Simulation summary

Formula  Symmetry  System  Method  Remark  Result  observed
orthorhombic AgRuO3  Pmmm  -  r2SCAN  -  real dielectric function ε1(633 nm) -3.1; ε″(633 nm) 7.3  -
monoclinic SrCrN2  P21/c  -  r2SCAN  -  AFM–PM transition temperature TN 380 K; TMF 1070 K; Weiss constant θ -40 K; width of the magnon spectrum 615 meV; maximum magnon velocity v_max 94 km s⁻¹; slowest magnon speed 13 km s⁻¹  -
orthorhombic TaFeNiIr  Pmmm  -  r2SCAN  -  Fermi-level density of states g(EF) in the presence of SOC 0.38 per eV per atom; E_coh (SOC) 6.15 eV atom⁻¹  -
A15 trimolybdenum silicide  Pm-3n  -  r2SCAN  -  superconducting gap Δ 0.12 meV; superconducting London penetration depth 40 nm; SC coherence length (ξ) 820 nm; electronic heat capacity coefficient renormalised by electron-phonon coupling 5.9 mJ/(K² mol of formula units); spin-summed density of states at the Fermi energy 0.44 per eV per atom; plasma frequency 5.8 eV  -
rhombohedral K3Ce3PaS8  R-3m  -  r2SCAN+rVV10  -  average atomic basin volume of potassium from Bader analysis 21.8 Å3; average atomic basin volume of cerium from Bader analysis 20.8 Å3; average atomic basin volume of protactinium from Bader analysis 20.3 Å3; average atomic basin volume of sulfur from Bader analysis 35.4 Å3  -
orthorhombic potassium pentafluoroantimonate(III) (K2SbF5)  Cmcm  -  r2SCAN  -  splitting of the top two valence bands 0.08 eV  -
Nb2WSi4Ge2  C2  -  r2SCAN  -  density of states within about 0.4 eV of the Fermi energy 0.296 states/eV per atom; Hill-averaged shear modulus GH 147.0 GPa; Young's modulus (Voigt–Reuss–Hill average) 349.4 GPa; ΔE_mix vs. C222 Nb2WSi6 and C222 Nb2WGe6 20.36 meV per atom; VRH Poisson's ratio 0.189; speed of sound (longitudinal, polycrystalline) 6.966 km s⁻¹  -
tetragonal Ta6Mo  I4/mmm  at 1.5 GPa  OFR2  -  calculated bandgap 0.00 eV  -
orthorhombic Ti4AlC2  Cmcm  -  r2SCAN  -  DOS at the Fermi level 0.44 per eV per atom  -
tetragonal zinc oxide (ZnO)  I4cm  (110) surface plane, 9.0 Å thin film  LDA  -  calculated bandgap 1.36 eV  bulk ZnO (phase not stated): band gap = 3.37 eV (intrinsic ZnO)
monoclinic SrZn2Ge2  C2/m  -  r2SCAN  -  reflectance at a wavelength of 450 nm 56 %; reflectance at a wavelength of 550 nm 53 %; reflectance at a wavelength of 633 nm 55 %; reflectance at a wavelength of 650 nm 55 %  -
tetragonal LaCo2SiGe  I4mm  -  MS-PBEl  -  density of states within about 0.4 eV of the Fermi energy 0.648 states/eV per atom  -
W2IrNiCu2Al2  P-4m2  -  HSE06  -  density of states within about 0.2 eV of the Fermi energy 0.550 states/eV per atom  -
monoclinic RbCuPuTeSe2  P21/m  -  r2SCAN+rVV10  -  cell volume per atom 30.2 A^3/atom  -
DyGa  Cmcm  -  r2SCAN  -  net magnetisation without the 4f contribution 0.24 μB per formula unit; magnetization μ₀M without 4f moments 0.059 T; percentage spin polarisation at EF without 4f moments 38  -
tetragonal CrRh6Cu  P4/mmm  -  r2SCAN  -  elastic shear modulus 125 GPa; Young's modulus (Y) 320 GPa; negative ratio of transverse to axial strain 0.28; density ρ 11.4 g/cm3; bulk modulus B 241 GPa; universal elastic anisotropy (AU) 0.54  -
amorphous YO1.29N0.14/4H-SiC interface  -  -  r2SCAN with hybrid band edges  a learned potential made the glass; this method failed a lab check: barrier for electrons  conduction-edge offset (insulator relative to the semiconductor) -0.220 eV  -
tetragonal ordered Cd0.2Zn0.8S  I-4  partner: Ag(001)  r2SCAN  -  r²SCAN adhesion energy per unit area on silver (001) 0.48 J/m2  -
trigonal Hf2Ti2S5Se3  P3m1  Nb incorporated on the Hf sublattice (site 1 of 2), on 1 of 8 sublattice sites  vdW-DF3-opt2  doubtful: it includes the strain energy of another functional's geometry  substitution energy E_sub 1.65 eV  -
cubic lanthanum cobaltite  -  -  r2SCAN+U  -  principal component of the electric field gradient at the lanthanum site 0.00 ×10²¹ V/m²; principal component of the electric field gradient at the cobalt site 0.00 ×10²¹ V/m²; principal component of the electric field gradient at the oxygen site 11.0 ×10²¹ V/m²; asymmetry parameter of the electric field gradient at O 0.00; absolute value of the nuclear quadrupole coupling constant of oxygen 6.79 MHz; max. NQR freq. (O) 2.04 MHz  -
monoclinic TiS2I2  C2/m  -  r2SCAN+rVV10  -  hole effective mass along a direction 15° from [101] 1.2 m_0; hole effective mass along a direction 13° from [10−1] 2.3 m_0; b-axis hole mass mh,b 5.7 m_0  -
Ca4MgTe5  Immm  -1% biaxial strain in the (001) plane  PBEsol  -  cell volume per atom 29.7 A^3/atom  -
NbV3C4  Pmmm  -  PBEsol  -  density of states within about 0.2 eV of the Fermi energy 0.509 states/eV per atom; Hill-averaged shear modulus GH 219.4 GPa; Young's modulus (Voigt–Reuss–Hill average) 535.6 GPa; VRH Poisson's ratio 0.221; speed of sound (longitudinal, polycrystalline) 9.700 km s⁻¹; aggregate shear-wave velocity VS 5.805 km s⁻¹  -
orthorhombic iridium monosilicide  -  (001) biaxial strain, ε∥ = +1.5%, ε⊥ = 0  TM  -  density of states within about 0.2 eV of the Fermi energy 0.424 states/eV per atom; elastic strain energy 10.10 meV per atom; mean in-plane stress (negative in compression) 7.614 GPa  -